Simulation summary

| Crystal | Symmetry | Theory | Result |
|---|---|---|---|
| rhombohedral Ge₅O(AsO₄)₆ | R3̄c | r²SCAN+rVV10 | unit cell volume (hexagonal axes) 2966 Å³; number of atoms in the cell 216 |
| HfNi3 | R-3m | SevenNet-0 (machine-learned potential) | unit cell volume (hexagonal axes) 462.6 Å³; number of formula units Z 9 |
| B1 strontium selenide | - | AM05 | cell volume 241.2 Å³; number of formula units Z 4 |
| monoclinic KSrFe₄As₄ | C2/m | SevenNet-0 (machine-learned potential) | unit cell volume (20 atoms) 382.5 Å³ |
| tetragonal ordered Sn₀.₅Ge₀.₂₅Si₀.₂₅ | P4̄m2 | PBEsol | cell volume V 110.9 Å³; number of atoms in the cell 4 |
| trigonal MgHgSe₂ | P3m1 | PW91 | unit cell volume 115.0 Å³; number of formula units Z 1 |
| cubic GeC₂N₄ | Pn3̄m | PET-OMat-S (machine-learned potential) | volume of the conventional unit cell 329.8 Å³; number of formula units Z 2; volume per atom 23.56 Å³ |
| orthorhombic NbV₂W₉ | Immm | r²SCAN+SOC | cell volume V (24 atoms) 374.5 Å³; volume per atom 15.60 Å³ |